When Ti₄BN₂ (Cmcm) is calculated with r²SCAN, the interband ε2 (3 eV) is 14 and the interband ε2 (5 eV) is 8.8.

When La₅Te₅S (C2/m) is calculated with r2SCAN+rVV10, the interband ε2 (3 eV) is 4.3 and the interband ε2 (5 eV) is 8.0.

We ran r2SCAN+rVV10 on Ca5MgTe6 (C2/m) and found that its elastic constant (C44) is 32.5 GPa, its elastic constant (C55) is 33.1 GPa, its elastic constant (C66) is 27.2 GPa, its elastic constant (C15) is -8.0 GPa, its elastic constant (C25) is 7.6 GPa and its elastic constant (C35) is -0.2 GPa.

We ran r2SCAN+rVV10 with HSE06 band edges on a film of CuAlO₂ (11-20) [P6₃/mmc] on HfO₂ (011) [Pbca] and found that its valence offset (film less substrate) is 1.70 eV and its conduction offset (film less substrate) is -0.81 eV.